First-principles data

compound	space group	theory	remark	total magnetic moment [μB per formula unit]
MgCr3(SO4)6	P1, no. 1	r2SCAN+U	-	8.00
ZrNi4As2	P42/mnm	r2SCAN	the magnetic order is undecided	0.57
ErB3C3	P-62m	r2SCANh	4f moments left out	0.00
HgV2S4	Fd-3m, no. 227	HSE06	another spin order may be lower	4.00
KFe4GeO8	P3, no. 143	r2SCAN	-	9.00
Gd2Si2O7	C2/m, no. 12	mTASK	other calculations of this phase find no net moment	14.00
CrGaNb2O8	C2/m, no. 12	B3PW91	another spin order may be lower	3.0
Au5Si2	Cmcm, no. 63	r2SCAN	-	0.00
U5BN4	I4/m, no. 87	r2SCAN	the magnetic order is undecided	0.39
Sr7LaAs6	R3, no. 146	PBE	-	0.00
CaYNi4	F-43m, no. 216	r2SCAN	-	0.32
WMo3N6	P63/mcm, no. 193	r2SCAN	-	0.00
Fe5IrSi2	P-4m2, no. 115	vdW-DF-cx	-	9.37
K4CaNi3F12	Cmmm, no. 65	PBE+U	another spin order may be lower	2.0
CaCr2As2	P-3m1, no. 164	MS-B86bl	not the ground state	8.0
CaTeO4	Pbcn, no. 60	r2SCAN	-	0.00
CoMn7B4	Amm2, no. 38	r2SCAN	doubtful; another spin order may be lower	7.72
Be2SbI	I-42d, no. 122	r2SCAN+rVV10	-	0.00
C8P4N12S8	P-1, no. 2	r2SCAN+rVV10	-	0.00
Fe3Al	Fm-3m	r2SCAN	-	7.44
La4Zn5P	Immm, no. 71	r2SCAN	-	0.00
VPt	Pm-3m, no. 221	PBEsol	-	2.09
GaVO4	P3121	r2SCAN	-	0.00
K2CaMnCl6	R-3	r2SCAN+U+rVV10	-	0.00
La3ScMg4	P4/mmm, no. 123	r2SCAN	-	0.6
Tl2Te3	C2/c, no. 15	r2SCAN	-	0.00
cubic perovskite AgNbO3	-	r2SCAN	-	0.00
Co2Pd	I4/mmm, no. 139	PBEsol	-	3.69
lepidocrocite (HFeO2)	Cmcm	PBEsol	not the ground state; doubtful: the run may have ended in a false, metastable or unconverged electronic or spin state	3.75
Cu2Hg3SiS6	P212121	r2SCAN	-	0.00
Li8Ag3O8	Pmm2, no. 25	PBE	-	0.00
Sr2BeTeO6	Fm-3m, no. 225	r2SCAN	-	0.00